DFT results

Compound; Space group; System; Method; Remark; Result
BaAl2P2; P2_1/c, monoclinic; mobile electrons; HSE06+SOC; -; "thermoelectric power (TEP) at 300 K with doping of 1e+18 per cubic centimetre -541 μV/K; thermoelectric power (TEP) at 300 K with doping of 1e+19 per cubic centimetre -346 μV/K; thermoelectric power (TEP) at 300 K with doping of 1e+20 per cubic centimetre -169 μV/K; thermoelectric power (TEP) at 300 K with doping of 1e+21 per cubic centimetre -61 μV/K"
MgHgC4N4S4; I-4, tetragonal; -; TM; doubtful: it relaxed to a cell whose proportions differ from the given one's by over 8%; formation enthalpy -0.1 eV/atom
AuAsTe; C2/c, monoclinic; temperature: 300, mass of: As, mass: 121.8; Boltzmann equation in r²SCAN+rVV10, with As's mass set to 121.8; -; "relative coherence contribution to the lattice thermal conductivity at 300 K (BTE, r2SCAN, one element's mass changed) 1.80 %; four-phonon scattering fraction for heat-carrying modes at 300 K from the Boltzmann transport equation with r2SCAN and an altered atomic mass for one element 8.4 %; κ-weighted median phonon MFP at 300 K with mass substitution on one element (Boltzmann transport, r2SCAN meta-GGA) 42.2 nm; lattice thermal conductivity along the a axis at 300 K from the Boltzmann transport equation in r2SCAN with the atomic mass of one element changed 4.12 W m-1 K-1; r2SCAN lattice thermal conductivity κ_lat in the b direction at 300 K from the Boltzmann transport equation with one element's mass altered 1.72 W m-1 K-1; phonon thermal conductivity in the c direction at 300 K from the BTE with r2SCAN force constants and one element assigned a different mass 4.18 W m-1 K-1"
Tl2AgVCl6; C2/m; -; r²SCAN+SOC; -; V orbital magnetic moment (spin quantization axis along b) -0.037 μ_B
MgScZrS4; Imma; -; r2SCAN; -; "L* 47; redness (a*) -1; colour coordinate b* -13; colour coordinate C* (CIELAB) 13"
YScPd2Ga2; P-3m1; -; r2SCAN; -; D(EF) 0.52 per eV per atom
Y2PtZn; P21/m; -; r2SCAN; -; "modulus of rigidity (G) 23.8 GPa; modulus of elasticity in tension 65.1 GPa; Poisson's ratio σ 0.37; theoretical density 8.04 g/cm³; K 80.2 GPa; elastic anisotropy (universal index) 1.2"
TaMnCo4; F-43m, cubic; -; r2SCAN; -; "small-sphere absorption in water over the 400–700 nm range 12 μm²/μm³; small-sphere absorption in water over the 700–1350 nm range 4.1 μm²/μm³"
Hf2NbSi2; P4/mbm, tetragonal; -; r2SCAN; -; "Hf 5d orbital occupancy per atom 3.2; Hf 5d-band center vs. EF (occupied states) -2.35 eV; Nb 4d orbital occupancy per atom 4.3; Nb 4d-band center vs. EF (occupied states) -1.71 eV; Si 3p orbital occupancy per atom 2.9; Si 3p-band center vs. EF (occupied states) -3.42 eV"
Zn3VO5; P-1; -; r²SCAN+U; -; formation enthalpy -1.9 eV/atom
RuAsTe; P21/c; Ru vacancy; r²SCAN with HSE06 band edges; further charges may be stable; "(0/-) acceptor level above the valence band 0.81 eV; (0/-) acceptor level below the conduction band 0.83 eV; (-/2-) double acceptor level above the valence band 1.04 eV; (-/2-) double acceptor level below the conduction band 0.60 eV"
HfAl4C4; P-3m1; (10-10) surface, ending in HfAl2C2 over Al4C4; r2SCAN; -; isotropic surface stress f (tensile positive) -0.6 N/m
ScZnAl; Immm, orthorhombic; -; r2SCAN; -; "Re εr at 633 nm wavelength -1.0; dielectric loss factor ε″ at 633 nm wavelength 13"
Ti5Te4; I4/m; at 600 K; r2SCAN; These force constants put the top of the spectrum at 262 cm⁻¹, where frozen waves give 276, so the fit is doubtful; "median mean free path of heat carriers 14 nm; median vg (heat carriers) 2.2 km s⁻¹; median phonon scattering time for heat-carrying modes 6.1 ps"
a-Se0.51Ge0.34As0.15; -; -; r²SCAN+rVV10; "a learned potential made the glass; its conductivities tend to be high"; "Cahill-Pohl minimum thermal conductivity at 300 K 0.32 W m-1 K-1; high-temperature minimum thermal conductivity (Cahill model) 0.33 W m-1 K-1; longitudinal elastic wave speed 2.59 km s⁻¹; transverse speed of sound 1.42 km s⁻¹"
SrPdPtO6; P312, trigonal; -; HSE06; -; "largest sphere-integrated Pt moment magnitude 0.54 μ_B; largest sphere-integrated O moment magnitude 0.18 μ_B"
Mg2CdSb2; P3m1, trigonal; -; r²SCAN+rVV10; -; "basal-plane hole effective mass 1.0 m₀; c-axis hole effective mass 0.20 m₀"
YIrIn4Ga; P4/mmm, tetragonal; -; r2SCAN; -; D(EF) with spin-orbit interaction 0.32 per eV per atom
Ca2B8O13(OH)2; P-1; -; r²SCAN shifted to the HSE06 gap; -; "direct absorption edge (α = 1 μm⁻¹) 8.01 eV; computed excess of the optical onset over the energy gap 0.58 eV; direct absorption edge (α = 10 μm⁻¹) 8.94 eV; direct contribution to the absorption coefficient at 589 nm 0.00 per μm; maximum theoretical PV efficiency for a 0.5-micrometer-thick absorber (direct absorption only) 0.0 %"
HgZnO2; R-3m, rhombohedral; holes; HSE06+SOC; -; "maximum S²σ/τ at 300 K 51 ×10¹⁰ W/(m K² s); maximum S²σ/τ at 600 K 100 ×10¹⁰ W/(m K² s); maximum S²σ/τ at 900 K 130 ×10¹⁰ W/(m K² s)"
Ta2NbVO10; Amm2, orthorhombic; neutral vanadium interstitial, 28-atom cell, from the pure elements; r2SCAN; -; E_form -2.0 eV
ZrTaV2O6; R3, rhombohedral; -; WC; doubtful: it includes the strain energy of another functional's geometry; formation enthalpy -2.6 eV/atom
Hf2S3Se; P-3m1; -; r²SCAN+D3(BJ); without LO-TO splitting; top zone-centre optical mode 335 cm-1
Mg2ScWO6; R3; R3 order with 100% unlike pairs; SOGGA; -; density of states within about 0.4 eV of the Fermi energy 0.543 states/eV per atom
Ti3C2O; C2/m; -; r2SCAN; -; "Ti 3d partial density of states at the Fermi level per eV per Ti atom 0.63; C 2p partial density of states at the Fermi level per eV per C atom 0.075; O 2p partial density of states at the Fermi level per eV per O atom 0.10"
LaRh6SiSb3; P-6m2, hexagonal; -; r2SCAN; -; "mean Bader basin volume V_Bader of La 20.6 Å3; mean Bader basin volume V_Bader of Rh 17.3 Å3; mean Bader basin volume V_Bader of Si 10.5 Å3; mean Bader basin volume V_Bader of Sb 19.0 Å3"
strontium ferrate(IV); P2_1/m, monoclinic; -; r²SCAN+U; -; valence-band separation Ev1 − Ev2 within the VBM spin channel 0.03 eV
LaScNi2Sn2; P-3m1, trigonal; -; r2SCAN; -; "reflectivity at 450 nm 44 %; reflectivity at 550 nm 42 %; reflectivity at 633 nm 41 %; reflectivity at 650 nm 41 %"
Cd2Zn3S3Se2; Imm2, orthorhombic; +1% biaxial strain in the (010) plane; r2SCAN; -; "minimum optical phonon frequency ω_min at the Γ point (imaginary modes negative) 42.90 cm-1; mean clamped-ion dielectric constant 5.906; isotropically averaged refractive index n(λ → ∞) 2.430"
Sc2RuGa8; P4/mmm, tetragonal; -; r2SCAN; -; maximum ρλ over the transport axes 20.5 ×10⁻¹⁶ Ω m²
monoclinic iron(III) arsenate; -; at 600 K; r²SCAN+U; -; "cubic force at classical thermal amplitudes (% of harmonic) 22; percentage of the inverse lifetime of heat-carrying phonons due to four-phonon collisions 26; percentage of κ_lat carried by phonon coherences 30"
BaCa2ZnS4; Cmcm; -; r2SCAN; has imaginary modes; "most negative vibrational frequency of the lattice -35 cm-1; frequency of the highest phonon mode 371 cm-1; highest long-wavelength LO phonon frequency ωLO 371 cm-1"